[r2SCAN] Fe1 Nb2 [I4/mcm]: magnetic moment per formula unit = 0.00 μB
[r2SCAN] C2 Sc3 Tl2 V3 [P-4m2] (remark: another spin order may be lower): magnetic moment = 5.57 μB per formula unit
[r2SCAN+rVV10] Sc2Si2O7 [P-1]: magnetic moment per formula unit = 0.00 μB
[r2SCAN] Mn1 V1 Zr1 [Amm2]: total spin moment = 0.00 μB/formula unit
[r2SCAN+rVV10] CsPdI2Br6 [C2]: magnetic moment per formula unit = 0.00 μB
[WC] Cs2 F4 Mn1 [I4/mmm] (remark: other calculations of this phase find no net moment): total spin moment = 5.00 μB/formula unit
[r2SCAN] As2 Hf1 V2 Zr1 [I4mm]: net moment = 0.00 μB/formula unit
[r2SCAN] KRuRhSb2 [P4/nmm]: magnetic moment per formula unit = 0.00 μB